Computed values

Formula  Symmetry  Method  Result
TiIrRhCd intermetallic  F-43m  HSE12  lowest zone-center optical phonon frequency (negative if imaginary) 175.2 1/cm
sodium beryllium nitride NaBeN  P6$_3$/mmc  MACE-MPA-0 (machine-learned potential)  lowest zone-center optical phonon frequency (negative if imaginary) 128.2 1/cm
Cu$_2$TiSTe$_2$  C2/m  PET-OMat-S (machine-learned potential)  lowest zone-center optical phonon frequency (negative if imaginary) 44.22 1/cm; direction-averaged lattice contribution to the thermal conductivity at 300 K 2.172 W m-1 K-1; average κ$_L$ at 300 K (isotopically pure) 2.183 W m-1 K-1
RbCsCaH4  I4mm  GGA-PBEsol  lowest zone-center optical phonon frequency (negative if imaginary) 53.92 1/cm; average electronic part of the relative permittivity 3.269; zero-frequency electronic refractive index (directional average) 1.808; optical anisotropy Δn (n$_e$ − n$_o$) -0.018